Computed values

With r²SCAN+U, we obtain for tetragonal Cl3 Cu1 H4 N1 [P4̄m2] a hull distance of 32 meV atom⁻¹, a density of states at the Fermi energy of 0.12 per eV per atom, a bare electronic specific heat coefficient γ of 2.61 mJ/(mol K²) and a ρ of 2.74 g/cc. As measured, Cl3 Cu1 H4 N1 (P21/c) has a density of 2.42 g/cm³. Calculations on tetragonal Cu1 Pd1 Zr2 [P4/mmm] with r2SCAN yield a hull distance of 90 meV atom⁻¹, a cohesive energy of 5.18 eV/atom, a density of states at the Fermi energy of 0.94 per eV per atom, a bare electronic specific heat coefficient γ of 8.88 mJ/(mol K²) and a ρ of 8.12 g/cc.